Computed values

AlGaInSb$_{3}$ (Cm, No. 8) by LDA → cell volume V (12 atoms) 356.3 Å³
Cu$_{2}$CdMg$_{3}$ (P4/mmm, No. 123) by r²SCAN → cell volume V 102.1 Å³, number of formula units Z 1, volume per atom 17.01 Å³